First-principles data

crystal	symmetry	theory	width of the fully spin-polarized energy window below the VBM [eV]	energy of the other spin channel's band edge above the conduction band minimum [eV]
Cr$_{2}$FeO$_{24}$P$_{6}$V$_{3}$	P1, #1	r2SCAN+U	0.09	0.00
C$_{26}$H$_{38}$N$_{4}$NiO$_{4}$	P$\bar{1}$, #2	r2SCAN+rVV10	0.17	0.02
CoF$_{2}$O$_{6}$S$_{2}$	P$\bar{3}$, #147	r2SCAN+U+rVV10	0.33	1.80
Cl$_{12}$Mn$_{5}$Sn	C2/m, #12	r2SCAN+U+rVV10	0.08	0.27
LaCeI5	P2_1/m, No. 11	r2SCAN+rVV10	2.16	0.12
BaCl$_{6}$MnTl$_{2}$	P2$_{1}$/c, #14	r2SCAN+U+rVV10	0.34	0.11
BaV2Cl6	P-31m	r2SCAN+U+rVV10	2.58	0.55
Ce2Te4O11	C2/c	r2SCAN+U	2.33	0.06